r2SCAN+rVV10 predicts that CsRbGeOS2 (C2/m) has a ⟨q_Bader⟩(Cs) of 0.83 e, a ⟨q_Bader⟩(Rb) of 0.83 e, a ⟨q_Bader⟩(Ge) of 1.83 e, a ⟨q_Bader⟩(O) of -1.30 e and a ⟨q_Bader⟩(S) of -1.09 e.
r2SCAN+U+rVV10 predicts that CuPt2F12 (P-1) has a calculated electronic band gap of 0.00 eV.